Calculated properties

Sc2YN3 in I4/mmm / PET-OMat-S (machine-learned potential) / cell volume V (Z = 2) 152.3 Å³
ZrTiCl8 in P2 / PBE+D3(BJ) / cell volume V (10 atoms) 259.3 Å³
LiCaTl2 in F-43m / PET-MAD-S 1.6 (machine-learned potential) / cell volume V 405.3 Å³ / number of atoms in the cell 16
Lu11Y5O24 in C2 / r²SCAN / cell volume V 1136 Å³ / number of formula units Z 2 / volume per atom 14.20 Å³
K2Hg3Pb2S8 in C2 / r²SCAN+D3(BJ) / cell volume V 845.7 Å³ / number of atoms in the cell 30
CoPt5 in C2/m / r²SCAN / cell volume V 177.1 Å³ / number of atoms in the cell 12
rock-salt CaS in Fm-3m / PBE+SOC / cell volume V 187.0 Å³ / number of atoms in the cell 8
Ti5IrGa2 in I4/mmm / r²SCAN / cell volume V (Z = 2) 247.5 Å³ / volume per atom 15.47 Å³
Mg2HfSiO6 in R3 / GGA-PBE / cell volume V (hexagonal axes, Z = 3) 306.9 Å³ / volume per atom 10.23 Å³
Cu2InAlO4 in P-3m1 / MACE-MPA-0 (machine-learned potential) / cell volume V 98.16 Å³ / number of formula units Z 1
Tl3(CO3)Cl in P6_3/mmc / r²SCAN+rVV10 / cell volume V (Z = 2) 335.5 Å³
B1 magnesium sulphide / GGA-PBEsol / cell volume V 139.0 Å³ / number of atoms in the cell 8 / volume per atom 17.38 Å³